Al2Co3Fe (space group P4/mmm) by DFT-r2SCAN -> N(E) within ~0.2 eV of E_F 0.275 states/eV per atom, maximum site-projected spin moment 3.124 Bohr magnetons
TaBiF8 (space group P2_1/m) by r2SCAN+rVV10 -> mean Bi Bader volume 16.0 Å3, mean Ta Bader volume 8.7 Å3, mean F Bader volume 15.0 Å3